Crystal & Space group & Method & Shear modulus (VRH average) [GPa] & Hill-averaged Young's modulus [GPa] & Poisson's ratio (Voigt–Reuss–Hill average) & Longitudinal wave velocity of the polycrystalline aggregate [km s⁻¹] & Isotropic aggregate VS [km s⁻¹] & θD from elastic constants [K] \\
\hline
Ca2HgF6 & Immm & PET-MAD-S 1.6 (machine-learned potential) & 35.07 & 93.09 & 0.327 & 5.082 & 2.575 & 358.5 \\
Zr2ZnN & Cmcm & PET-OMat-S (machine-learned potential) & 76.67 & 191.8 & 0.251 & 5.778 & 3.333 & 439.5 \\